Simulation summary

compound & space group & case & expt. & functional & remark & result \\
\hline
Zn2N & No. 166 & - & - & DFT-r2SCAN & - & density 6.31 g/cm³; energy above competing phases 29 meV/atom; cohesive energy 2.57 eV/atom; states at Fermi level 0.06 per eV per atom \\
IrAsTe & No. 14 & - & - & DFT-r2SCAN & - & formation energy -0.50 eV per atom \\
CaCuAg2Al2 & No. 65 & - & - & DFT-r2SCAN & - & states at the Fermi level 0.32 per eV per atom \\
Y3Ir3Zn & No. 63 & - & - & DFT-r2SCAN & - & density 10.50 g/cm³; energy above competing phases 12 meV/atom; cohesive energy 5.87 eV/atom; states at Fermi level 0.54 per eV per atom \\
GaAlBP3 & No. 44 & - & - & PET-MAD-S 1.6 (machine-learned potential) & - & lowest optical phonon at the zone centre (negative if imaginary) 121.8 cm⁻¹; mean lattice thermal conductivity at 300 K 43.92 W/(m K); mean lattice thermal conductivity at 300 K with a single isotope of each element 45.75 W/(m K) \\
Sc8P3Te4S & No. 166 & - & - & DFT-r2SCAN & - & plasma frequency 3.10 eV; rms Fermi velocity 4.20 ×10⁵ m/s; resistivity times mean free path 23.1 ×10⁻¹⁶ Ω m²; lowest plasma frequency 1.86 eV; highest plasma frequency 3.56 eV; resistivity times mean free path along best axis 17.8 ×10⁻¹⁶ Ω m² \\
Cu3Au2Zn6 & No. 44 & - & - & DFT-r2SCAN & - & colour CIELAB (L*) 85; colour CIELAB (a*) -1; colour CIELAB (b*) 10; colour CIELAB (C*) 10 \\
PdSe2 & No. 205 & C_Se center, 1-in-16 replacement & - & BEEF-vdW & - & substitution energy 3.35 eV \\
Na3Cd2AsO6 & No. 12 & Mg_Na center, Wyckoff position 4g (0, 0.34, 0) & - & r²SCAN with HSE06 band edges & - & unpaired electrons (charge +1) 0.00; unpaired electrons (charge 0) 1; unpaired electrons (charge -1) 0.00 \\
Sr2Zn2O2TeS & No. 156 & - & - & r²SCAN shifted to the HSE06 gap with spin–orbit coupling & - & refractive index at 589 nm (across c) 2.40; refractive index at 589 nm (along c) 2.19 \\
orthorhombic CoSe2 & Pnnm & - & CoSe2 (phase not stated): Debye temperature 340 K (single crystal, calorimetric) & DFT-r2SCAN & metallic, and in good metals electrons carry most of the heat & bulk over shear modulus 1.92; longitudinal sound speed 4.95 km/s; transverse sound speed 2.74 km/s; mean sound speed 3.05 km/s; Debye temperature 351 K; minimum lattice thermal conductivity 0.86 W/(m K) \\
(1 1 0)-oriented ordered ScAs0.5P0.5 surface & No. 129 & - & - & DFT-r2SCAN & - & surface energy 0.77 J/m² \\